1. SnPbHf2O6 (Amm2): SevenNet-0+D3(BJ) (machine-learned potential) cell volume (Z = 2) 285.1 Å³
2. WTi2 (I4/mmm): EAM (force field) cell volume (Z = 2) 101.8 Å³
3. Ni2AgSn intermetallic (Fm-3m): r²SCAN cell volume (16 atoms) 229.6 Å³, volume per atom 14.35 Å³
4. Cd3HgO4 (cadmium mercury oxide) (C2/m): GGA-PBE cell volume 230.9 Å³, number of atoms in the cell 16
5. Sc4TeSe5 (C2): GGA-PBEsol cell volume (20 atoms) 490.0 Å³
6. RbSnBr3 (Pm-3m): LDA cell volume 183.8 Å³, number of atoms in the cell 5, volume per atom 36.76 Å³
7. PtAuAg2 intermetallic (R3m): MACE-MPA-0 (machine-learned potential) cell volume (hexagonal axes, 12 atoms) 206.0 Å³
8. Ba2SnTiO6 (barium tin titanium oxide) (Amm2): SevenNet-0 (machine-learned potential) cell volume (20 atoms) 283.3 Å³